{"formula": "orthorhombic RhGaSe3", "sg": "Pnma", "case": "T = 300 K", "xc": "r²SCAN+rVV10", "κph ∥ a [W/m·K]": 4.8, "κL along b [W/m·K]": 21, "lattice part of the thermal conductivity along c [W/m·K]": 5.2}
{"formula": "orthorhombic Nb2KPS10", "sg": "Pca21", "xc": "r²SCAN+rVV10", "pressure coefficient of the band gap dE_g/dP [meV/GPa]": -78.6, "calculated band gap volume deformation potential [eV]": 1.55, "calculated logarithmic volume derivative of the minimum direct bandgap [eV]": 1.46, "inverse volume compressibility [GPa]": 19.8}
{"formula": "hexagonal DyHCl2", "sg": "P63/mmc", "xc": "HSE06", "remark": "4f levels left out", "calculated lowest direct bandgap [eV]": 5.39, "calculated band-gap energy (incl. SOC) [eV]": 5.35}
{"formula": "AgAlGeS4", "sg": "I-4", "xc": "r2SCAN", "V/N [Å³/atom]": 22.7}
{"formula": "tetragonal Ca2RuO4 (dicalcium ruthenate)", "sg": "I4/mmm", "xc": "r2SCAN", "mean Ru spin moment together with the spin it induces in its surroundings [Bohr magnetons]": 1.99}
{"formula": "monoclinic Sc2Br3", "sg": "C2/m", "xc": "r²SCAN+rVV10", "hole effective mass at 24° from [101] [m0]": 2.1, "m*h,b [m0]": 5.9, "hole effective mass at 7° from [10−1] [m0]": 27}
{"formula": "rhombohedral NaGe3SbTe5", "sg": "R3m", "xc": "r²SCAN+rVV10", "me* in the ab plane [m0]": 0.33, "electron effective mass along c [m0]": 4.5}
{"formula": "cubic Rh4FeCoS8", "sg": "F-43m", "xc": "r2SCAN", "V/N [Å³/atom]": 17.1}
{"formula": "monoclinic Ru3ScGe", "sg": "P21/m", "xc": "r2SCAN", "ρ [g/cm³]": 9.18, "decomposition energy ΔEd (compound minus competing phases) [meV atom⁻¹]": 123, "E_coh per atom [eV/atom]": 5.75, "N(EF) [per eV per atom]": 0.82}
{"formula": "hexagonal ErK3Si2O7", "sg": "P63/mcm", "xc": "r2SCAN", "⟨V_Bader⟩(K) [Å^3]": 19.4, "⟨V_Bader⟩(Er) [Å^3]": 12.9, "⟨V_Bader⟩(Si) [Å^3]": 2.8, "⟨V_Bader⟩(O) [Å^3]": 16.8}
{"formula": "Fe(110) on top of ZnWO4(010)", "xc": "r²SCAN+rVV10 with HSE06 band edges", "barrier height ΦBn [eV]": 0.409}
{"formula": "tetragonal Ga3MoZr4", "sg": "I4/mcm", "case": "under an applied pressure of 4 GPa", "xc": "HSE12s", "calculated band-gap energy [eV]": 0.00}
{"formula": "scheelite hafnium germanate", "xc": "r²SCANh", "calculated lowest direct bandgap [eV]": 6.18}
{"formula": "AcMgON", "sg": "Pca21", "xc": "r2SCAN", "electron mass parallel to the a-axis [m0]": 0.57, "electron effective mass along c [m0]": 0.58}
{"formula": "monoclinic Ag2UO10P2", "sg": "C2/m", "xc": "r²SCAN shifted to the HSE06 gap", "calculated energy difference ΔE (absorption onset minus band gap) [eV]": 0.11, "direct absorption onset at α = 10 μm⁻¹ [eV]": 2.30, "direct contribution to the absorption coefficient at 589 nm [per μm]": 0.00, "ideal solar conversion efficiency of a 0.5 micron thick PV cell without phonon-assisted absorption [%]": 15.4}
{"formula": "rhombohedral FeSc3Se6", "sg": "R-3", "xc": "PBEsol+SOC", "D(E) averaged from about 0.4 eV below to about 0.4 eV above EF [states/eV per atom]": 0.548, "maximum spin magnetic moment on a single atom [Bohr magnetons]": 3.410, "magnitude of the largest atomic orbital magnetic moment [Bohr magnetons]": 0.131}